- LiFe$_{2}$F$_{6}$ [C2]: r2SCAN+U volume of the conventional unit cell (Z = 2) 195.1 Å³
- Sr$_{7}$Sn$_{10}$As$_{12}$ [C2/m]: r2SCAN+rVV10 conventional cell volume 1625 Å³, number of atoms in the cell 58, volume per atom 28.01 Å³
- TaV$_{2}$CrN$_{4}$ [R3m]: DFT (PBEsol) (remark: doubtful) unit cell volume (hexagonal axes, 24 atoms) 218.4 Å³
- HgPO2F2 [P-1, triclinic]: vdW-DF3-opt2 volume of the conventional unit cell 195.4 Å³, number of formula units Z 2, volume per atom 16.28 Å³
- MoNi [Pmma]: hybrid DFT (HSE06) volume of the unit cell 50.81 Å³, number of formula units Z 2
- SrCoNiAs$_{2}$ [I$\bar{4}$m2]: DFT (PBE) volume of the unit cell (10 atoms) 185.2 Å³, volume per atom 18.52 Å³
- Mn$_{2}$HgGe [Pmmm]: PET-OMat-S (machine-learned potential) unit cell volume 63.11 Å³, number of atoms in the cell 4
- NaInSTe [Cc]: BEEF-vdW cell volume 531.9 Å³, number of formula units Z 4
- HgScAu$_{2}$Si$_{2}$ [P$\bar{6}$m2]: r2SCAN+SOC conventional cell volume (Z = 1) 109.7 Å³
- Co3Ag3Sb4 [Pm]: r2SCAN+rVV10 conventional cell volume 1419 Å³, number of atoms in the cell 80
- SiGe [P$\bar{6}$m2]: DFT-LDA volume of the unit cell (12 atoms) 247.2 Å³
- La$_{2}$AsSb [Fd$\bar{3}$m]: DFT (PBEsol) unit cell volume 1980 Å³, number of atoms in the cell 64, volume per atom 30.94 Å³
- ZrSiPo [P4/nmm]: rev-vdW-DF2 volume of the conventional unit cell (Z = 2) 143.2 Å³, volume per atom 23.87 Å³
- NiO$_{2}$ [Pnnm]: DFT (r2SCAN) volume of the conventional unit cell 51.12 Å³, number of formula units Z 2
- K2Li3GaSe4 [Ibam]: hybrid DFT (HSE06) volume of the conventional unit cell (Z = 4) 968.8 Å³
- Pd5Au7 [C2/m]: PET-OMat-S (machine-learned potential) conventional cell volume (Z = 2) 403.5 Å³, volume per atom 16.81 Å³
- CdPd2Zn [Fm-3m]: HSEsol unit-cell volume 242.8 Å³, number of formula units Z 4
- RbMgAuS$_{2}$ [Cmme]: r2SCAN+rVV10 unit cell volume (20 atoms) 500.6 Å³
- skutterudite RhAs$_{3}$: DFT (r2SCAN) unit cell volume 614.1 Å³, number of atoms in the cell 32, volume per atom 19.19 Å³
- HfPtGe [P$\bar{6}$2m]: SevenNet-l3i5 (machine-learned potential) cell volume 155.6 Å³, number of atoms in the cell 9, volume per atom 17.29 Å³
- Li$_{3}$AgIn$_{2}$Cl$_{6}$ [C2]: DFT (r2SCAN) unit cell volume 559.6 Å³, number of formula units Z 2, volume per atom 23.32 Å³
- Sc$_{2}$InO [R$\bar{3}$m]: DFT (PBEsol) conventional cell volume (hexagonal axes) 196.6 Å³, number of atoms in the cell 12, volume per atom 16.39 Å³
- KPt$_{4}$Ge$_{2}$ [P4$_{2}$/mnm]: r2SCAN+rVV10 cell volume 244.0 Å³, number of formula units Z 2
- YInCl$_{6}$ [C2]: r2SCAN+rVV10 unit cell volume (Z = 2) 446.2 Å³
- K [P6$_{3}$/mmc]: r2SCAN+rVV10 cell volume (10 atoms) 750.2 Å³
- CuGaO$_{2}$ [P3m1]: SevenNet-0 (machine-learned potential) cell volume V 49.23 Å³, number of atoms in the cell 4
- Ta3NbN4 [C2]: DFT (r2SCAN) unit cell volume 173.3 Å³, number of atoms in the cell 16, volume per atom 10.83 Å³
- Mg$_{5}$S$_{2}$Te$_{3}$ [I$\bar{4}$m2]: rMS-RPBEl cell volume 595.7 Å³, number of formula units Z 2
- CaAgAs [I41md]: SevenNet-l3i5 (machine-learned potential) volume of the unit cell 295.1 Å³, number of atoms in the cell 12, volume per atom 24.59 Å³
- Ba$_{12}$P$_{6}$N [R$\bar{3}$]: r2SCAN+rVV10 cell volume V (hexagonal axes, 57 atoms) 2145 Å³
- Zr$_{2}$TaRh [Cmmm]: hybrid DFT (HSE06) cell volume V (Z = 2) 150.9 Å³, volume per atom 18.86 Å³
- Rh$_{7}$Ir$_{3}$ [C2/m]: DFT (r2SCAN) volume of the conventional unit cell (20 atoms) 277.0 Å³